At the r²SCAN level, sulvanite-type copper tantalum selenide (space group P-43m) shows an energy above hull of 0.0 meV/atom, a cohesive energy of 4.32 eV/atom, a density of 6.27 g/cm³ and a formation energy with spin-orbit coupling of -0.598 eV/atom.
At the r²SCAN level, KErO2 (space group R-3m) (remark: 4f levels left out) shows an energy above hull of 0.0 meV/atom and a density of 6.36 g/cm³. Experimentally, it has a density of 6.25 g/cm³ (α-NaFeO2 type, X-ray density).
At the r2SCAN+U+rVV10 level, Br5 Cs2 I1 V1 (space group I4mm) shows an energy above hull of 69 meV/atom, a density of 4.52 g/cm³ and a formation energy with spin-orbit coupling of -1.373 eV/atom.
At the r2SCAN+rVV10 level, Sr2NI (space group R-3m) shows an energy above hull of 0.0 meV/atom, a cohesive energy of 3.88 eV/atom, a density of 4.94 g/cm³ and a formation energy with spin-orbit coupling of -1.343 eV/atom.
At the r2SCAN+rVV10 level, C4H8Cl3MnN (space group Cmc2_1) shows an energy above hull of 133 meV/atom, a cohesive energy of 4.12 eV/atom and a density of 1.94 g/cm³.
At the r2SCAN+U level, SrCrCmZrO6 (space group R3m) shows an energy above hull of 117 meV/atom, a density of 7.36 g/cm³, a net moment of 0.00 μB per formula unit and a formation energy with spin-orbit coupling of -3.246 eV/atom.
At the r²SCAN level, ordered SrHf0.25Zr0.75O3 (space group P-1) shows an energy above hull of 0.0 meV/atom, a cohesive energy of 6.84 eV/atom, a density of 5.97 g/cm³ and a formation energy with spin-orbit coupling of -3.607 eV/atom.
At the r2SCAN+U level, gadolinium chromite (space group Pnma) shows an energy above hull of 0.0 meV/atom and a density of 7.63 g/cm³. In experiments on it, the density is 7.662 g/cm³ (perovskite, from unit-cell volume).
At the r2SCAN+U level, Bi1 Co2 F8 Na1 (space group Cmmm) shows an energy above hull of 72 meV/atom, a density of 4.99 g/cm³ and a formation energy with spin-orbit coupling of -2.448 eV/atom.
At the r²SCAN level, Ag1 F5 Na4 (space group Immm) shows an energy above hull of 15 meV/atom, a cohesive energy of 3.74 eV/atom and a density of 3.83 g/cm³.
At the r2SCAN+U level, beta-Sr2CrO4 (space group Pna2_1) shows an energy above hull of 0.0 meV/atom and a density of 4.70 g/cm³.
According to r²SCAN, Ca6 H1 N1 Pb2 (space group Fm-3m) has an energy above hull of 0.0 meV/atom, a cohesive energy of 3.41 eV/atom, a density of 4.63 g/cm³ and a formation energy with spin-orbit coupling of -0.893 eV/atom.